First-principles data

monoclinic Sc5Ge4 (No. 12); DFT (r2SCAN); heat of formation: -0.8 eV/atom